1. cubic CdTe2 (Pa-3, no. 205), temperature: 600, bands: hse06, carriers: electrons, doping: 19: AMSET without the carriers' screening of phonons (r²SCAN's bands fitted to HSE06's, with spin-orbit coupling) fraction of electron scattering due to polar phonons in the pure crystal at 600 K 87 %, polar optical phonon scattering rate of electrons in the pure crystal at 600 K 125.1 per ps, AMSET-predicted Seebeck coefficient α at 600 K for 10¹⁹ cm⁻³ electron doping -413 μV/K